First-principles data

Formula & Symmetry & Functional & Remark & Result \\
\hline
CoGaMn$_{2}$Sc$_{2}$ & No. 12 & r2SCAN & - & net magnetic moment 6.51 μB/formula unit \\
YFeW2O8 & P-1 & r2SCAN+U & - & magnetic moment 0.00 μB per formula unit \\
RbBaCoF6 & F-43m & r2SCAN+U & - & magnetic moment per formula unit 0.00 μB \\
CaCuKMg$_{2}$O$_{12}$V$_{3}$ & No. 15 & r2SCAN+U & the magnetic order is undecided & total spin moment 0.00 μB per formula unit \\
CrCsH$_{6}$MgRb & No. 156 & LDA+SOC & another spin order may be lower & net moment per formula unit 2.0 μB \\
Lu2MgSnO6 & P21/c & PBE0 & - & net moment per formula unit 0.00 μB \\
FeNaNbO$_{4}$ & No. 8 & r2SCAN+U & - & magnetic moment per formula unit 0.00 μB \\
titanium dioxide(H) & - & r2SCAN+U & - & magnetic moment per formula unit 0.00 μB \\
GeMg$_{2}$Rh & No. 194 & r2SCAN & - & total magnetic moment per formula unit 0.00 μB \\
BePRb & No. 11 & r2SCAN+rVV10 & - & net magnetic moment 0.00 μB/formula unit \\
Ba$_{2}$Fe$_{3}$O$_{5}$ & No. 71 & PBEsol & another spin order may be lower & magnetic moment 10.73 μB/formula unit \\
indium monosulfide (InS) & No. 139 & r2SCAN+rVV10 & - & net moment 0.00 μB/formula unit \\
Al$_{2}$AuCuGa$_{2}$ & No. 166 & r2SCAN & - & magnetic moment 0.00 μB per formula unit \\
CdF$_{12}$Mn$_{3}$Rb$_{4}$ & No. 65 & PBE+U & another spin order may be lower & net magnetic moment 5.0 μB/formula unit \\
coulsonite (FeO$_{4}$V$_{2}$) & - & BLYP & - & net moment 0.00 μB/formula unit \\
O$_{4}$SbTl$_{3}$ & No. 173 & r2SCAN & - & total magnetic moment per formula unit 0.00 μB \\
CCuMn$_{2}$ & No. 166 & r2SCAN & another spin order may be lower & net magnetisation per formula unit 5.51 μ_B \\
Cu$_{3}$In$_{2}$LuO$_{6}$ & No. 12 & r2SCAN+U & - & net magnetic moment 0.00 μB per formula unit \\
KVO3 & Pbcm & r2SCAN & - & total spin moment per formula unit 0.00 μB \\
Ba$_{3}$FHfO$_{8}$ScZr & No. 99 & HSE06 & - & net moment 0.00 μB/formula unit \\
Cu$_{4}$Hf$_{3}$Sn$_{4}$ & No. 121 & r2SCAN & - & magnetic moment 0.00 μB per formula unit \\
chromium(II) bromide (CrBr$_{2}$) & No. 164 & r2SCAN & another spin order may be lower & magnetic moment per formula unit 4.00 μB \\
hafnium monoxide (HfO) & No. 189 & r2SCAN & - & magnetic moment 0.00 μB/formula unit \\
Al$_{2}$FeRu & No. 123 & HSE06 & other calculations of this phase find no net moment & total magnetic moment 2.10 μB/formula unit \\
NbMnRuIr & F-43m & PBEsol+SOC & - & magnetic moment per formula unit 4.71 μB \\
CuIrNb$_{2}$O$_{8}$ & No. 44 & r2SCAN & - & total magnetic moment 1.99 μB per formula unit \\
Sc$_{7}$Te$_{2}$V$_{2}$ & No. 44 & PBEsol & another spin order may be lower & magnetic moment 4.31 μB per formula unit \\
Fe$_{8}$GaO$_{16}$Zn$_{3}$ & No. 6 & r2SCAN+U & - & net magnetic moment 1.00 μB per formula unit \\
F$_{6}$HgLiV & No. 163 & r2SCAN & another spin order may be lower & magnetic moment per formula unit 2.01 μB \\
BaRb$_{2}$S$_{2}$ & No. 164 & r2SCAN & - & magnetic moment per formula unit 0.00 μB \\
B$_{4}$PuZr & No. 191 & r2SCAN & - & magnetic moment per formula unit 0.00 μB \\
K$_{2}$MnS$_{2}$ & No. 72 & r2SCAN+rVV10 & - & total magnetic moment 0.00 μB per formula unit \\